Q: What does r²SCANh give for NiAlTeO6 in Pc (remark: the magnetic order is undecided)?
A: The largest site-resolved magnetic moment is 0.92 μ_B, the magnetisation μ0M is 0.00 T and the energy change from FM to the most stable non-FM ordering is -1 meV per magnetic atom.

Q: What does r²SCAN give for Fe3Al2Ge (iron aluminum germanide) in P-3m1?
A: The largest site-resolved magnetic moment is 1.97 μ_B, the magnetisation μ0M is 0.00 T and the Fermi-level spin polarization magnitude is 0.00 %.

Task: estimate the r²SCAN result for CaFe3Sn4 intermetallic in Fmmm (remark: the magnetic order is undecided).
Answer: largest site-resolved magnetic moment 2.83 μ_B, magnetisation μ0M 0.56 T, Fermi-level spin polarization magnitude 8 % and energy change from FM to the most stable non-FM ordering 3 meV per magnetic atom

Q: What does r²SCAN+rVV10 give for ZnMnCrTe3 (zinc manganese chromium telluride) in I4mm?
A: The largest site-resolved magnetic moment is 4.42 μ_B, the magnetisation μ0M is 0.00 T, the Fermi-level spin polarization magnitude is 0.00 % and the energy change from FM to the most stable non-FM ordering is -7 meV per magnetic atom.

Q: What does r²SCAN give for Ca2ScSi2 in P4/mbm (remark: the magnetic order is undecided)?
A: The largest site-resolved magnetic moment is 0.18 μ_B, the magnetisation μ0M is 0.00 T, the Fermi-level spin polarization magnitude is 0.00 % and the energy change from FM to the most stable non-FM ordering is -2 meV per magnetic atom.

Task: estimate the r²SCAN result for Ni3CuN in Pm-3m.
Answer: largest site-resolved magnetic moment 0.31 μ_B, magnetisation μ0M 0.23 T, Fermi-level spin polarization magnitude 43 % and energy change from FM to the most stable non-FM ordering 9.4 meV per magnetic atom

Task: estimate the r²SCAN+U+rVV10 result for NiSc2SbO6 in P-31m.
Answer: largest site-resolved magnetic moment 1.60 μ_B, magnetisation μ0M 0.00 T, Fermi-level spin polarization magnitude 0.00 % and energy change from FM to the most stable non-FM ordering -10 meV per magnetic atom

Q: What does r²SCAN give for Zr6Co23 in Fm-3m?
A: The largest site-resolved magnetic moment is 2.15 μ_B, the magnetisation μ0M is 1.02 T, the Fermi-level spin polarization magnitude is 23 % and the energy change from FM to the most stable non-FM ordering is 54 meV per magnetic atom.

Q: What does r²SCAN give for Cu3O2(BO3) in P21/c?
A: The largest site-resolved magnetic moment is 0.92 μ_B, the magnetisation μ0M is 0.00 T and the energy change from FM to the most stable non-FM ordering is -76 meV per magnetic atom.

Task: estimate the r²SCAN+rVV10 result for Sc2Co intermetallic in I4/mcm.
Answer: largest site-resolved magnetic moment 0.83 μ_B, magnetisation μ0M 0.00 T and Fermi-level spin polarization magnitude 0.00 %

Task: estimate the r²SCAN result for CeV2O5 (cerium vanadium oxide) in Pbam.
Answer: largest site-resolved magnetic moment 1.46 μ_B, magnetisation μ0M 0.49 T and energy change from FM to the most stable non-FM ordering 13 meV per magnetic atom

Q: What does r²SCAN+rVV10 give for NaSn8Ge22MoTe32 in Cm?
A: The largest site-resolved magnetic moment is 2.26 μ_B, the magnetisation μ0M is 0.02 T, the Fermi-level spin polarization magnitude is 75 % and the energy change from FM to the most stable non-FM ordering is 5 meV per magnetic atom.

Q: What does r²SCAN give for Li2MnPt9 intermetallic in P4/mmm?
A: The largest site-resolved magnetic moment is 4.09 μ_B, the magnetisation μ0M is 0.00 T, the Fermi-level spin polarization magnitude is 0.00 % and the energy change from FM to the most stable non-FM ordering is -19 meV per magnetic atom.

Q: What does r²SCAN give for Gd2CoAl4Sn2 intermetallic in I4/mmm?
A: The largest site-resolved magnetic moment is 7.14 μ_B, the magnetisation μ0M is 0.00 T, the Fermi-level spin polarization magnitude is 0.00 % and the energy change from FM to the most stable non-FM ordering is -20 meV per magnetic atom.

Q: What does r²SCAN+U give for La3TiO6 (lanthanum titanium oxide) in P-1?
A: The largest site-resolved magnetic moment is 0.68 μ_B, the magnetisation μ0M is 0.00 T and the energy change from FM to the most stable non-FM ordering is -2 meV per magnetic atom.

Q: What does r²SCAN give for Fe2SiN3 in Cmc21?
A: The largest site-resolved magnetic moment is 3.25 μ_B, the magnetisation μ0M is 0.00 T, the Fermi-level spin polarization magnitude is 0.00 % and the energy change from FM to the most stable non-FM ordering is -270 meV per magnetic atom.